PW91 gives TaNbCN (space group P-6) a unit cell volume (Z = 3) of 144.8 Å³.
r2SCAN gives cementite-type Cr3C a unit cell volume (Z = 4) of 152.8 Å³ and a volume per atom of 9.547 Å³.
LDA gives ferroelectric LiNbO3 a unit cell volume (hexagonal axes, 30 atoms) of 304.9 Å³.
PBEsol gives Si5Ge3Sn2 (space group Cm) a unit cell volume of 465.0 Å³ and a number of formula units Z of 2.
HSE06 gives AlB2-type LuB2 (space group P6/mmm) a unit cell volume of 33.61 Å³, a number of atoms in the cell of 3 and a volume per atom of 11.20 Å³.
rev-vdW-DF2 predicts that HgMnF6 (space group C2/m) has a unit cell volume (16 atoms) of 206.9 Å³.
SevenNet-l3i5 (machine-learned potential) gives PdGa2F5 (space group P4/mmm) a unit cell volume of 135.7 Å³ and a number of formula units Z of 1.
LDA gives MnCl3 (space group R-3) a unit cell volume (hexagonal axes, 24 atoms) of 483.8 Å³ and a volume per atom of 20.16 Å³.